Computed values

Compound; Space group; System; Method; Result
Zr2Hf2S7Se; Cm; at 8 gigapascals; DFT-HSE06; calculated smallest direct gap 0.601 eV
Bi2Se2S; Pnma; selenium-on-bismuth antisite (SeBi), 4c site at fractional coordinates (0.34, 0.25, 0.96), growth optimized for forming this defect; r2SCAN+rVV10 with HSE06 band edges; "formation energy with Fermi level at valence band top (charge +1) 0.06 eV; formation energy with Fermi level at valence band top (charge 0) 1.10 eV; formation energy with Fermi level at valence band top (charge -1) 1.87 eV"
LiVSeS; P-3m1; -; DFT-r2SCAN; magnetic moment 0.00 μB/atom
SiAsSe; Pnna; -; r2SCAN+rVV10; calculated band gap 2.29 eV
AgTaO3; P4/mbm; (101) surface, ending in O over AgTaO; DFT-r2SCAN; calculated gap at face 2.09 eV
CsBiCuBr6; P1; -; r2SCAN+U+rVV10; "other spins edge below the valence band top 0.03 eV; other spins edge above the conduction band bottom 2.67 eV"
C8H4Br3N; P2_1/c; -; r2SCAN+rVV10; "electrons per atom (filled shells, C 2p) 2.7; band centre from the valence band top (filled shells, C 2p) -5.35 eV; electrons per atom (filled shells, H 1s) 0.6; band centre from the valence band top (filled shells, H 1s) -7.10 eV; electrons per atom (filled shells, N 2p) 3.5; band centre from the valence band top (filled shells, N 2p) -6.44 eV"
HgZn3S4; P3m1; -1% equibiaxial strain in (0001); CHGNet 0.3.0 (machine-learned potential); "energy relative to the unstrained cell 1.287 meV/atom; mean in-plane stress, positive in tension -0.909 GPa"